Crystal & Space group & System & Functional & Mean lattice thermal conductivity at 300 K by the Boltzmann equation in PBEsol [W/(m K)] & Lattice thermal conductivity in its worst direction at 300 K by the Boltzmann equation in PBEsol [W/(m K)] & Ratio of the best direction's lattice thermal conductivity to the worst's at 300 K by the Boltzmann equation in PBEsol & Mean width of the phonons, as a share of their frequency, at 300 K by the Boltzmann equation in PBEsol [%] & Share of the lattice thermal conductivity that is tunnelling between modes at 300 K by the Boltzmann equation in PBEsol [%] \\
\hline
monoclinic LiCs2PS4 & C2/c, monoclinic & temperature: 300 & Boltzmann equation in PBEsol & 0.51 & 0.37 & 1.77 & 5.9 & 22 \\